DFT results

We ran r2SCAN meta-GGA on hexagonal VB2 and found that its lowest optical phonon at the zone centre (negative if imaginary) is 475.1 cm⁻¹. We ran DFT-LDA on Sr_K (site 2 of 2) in rhombohedral HgPbK2Cl6 [R3] (1 out of 6) (remark: doubtful: the moment doesn't fit the electron count, so bands are partly filled on this k-mesh) and found that its net spin moment of the cell is 0.770 μB and its largest spin moment on one atom is 0.356 μB. We ran r2SCAN meta-GGA on Pd substituting for Au in NiAu2 [I4/mmm] (1 in 18) and found that its substitution energy is -0.3 eV. We ran r2SCAN+rVV10 shifted to the HSE06 gap on FrEuBr3 [Cmcm] and found that its refractive index at long wavelengths is 1.74, its electronic permittivity is 3.03, its refractive index at 589 nm is 1.78, its birefringence at long wavelengths is 0.029, its birefringence at 589 nm is 0.041 and its Abbe number is 24. When tetragonal GaZn2AgS4 [I-42m] is calculated with r2SCAN+rVV10, the density is 4.48 g/cm³, the energy above competing phases is 9 meV/atom and the cohesive energy is 3.52 eV/atom. We ran DFT (PBEsol) on Bi_Sn (8-fold site) in hexagonal Sn4Hf5 [P6_3/mcm] (1 out of 16) and found that its density of states within about 0.4 eV of the Fermi level is 0.494 states/eV per atom. When monoclinic IrBa4Se [C2/m] is calculated with r2SCAN+rVV10, the states at the Fermi level per eV per atom of its element (Ba 5d) is 0.48, the states at the Fermi level per eV per atom of its element (Ir 5d) is 0.089 and the states at the Fermi level per eV per atom of its element (Se 4p) is 0.10. When orthorhombic AlGa2Sb2P [Imm2] is calculated with PET-MAD-S 1.6 (machine-learned potential) (remark: without LO-TO splitting), the top optical phonon is 378 cm⁻¹.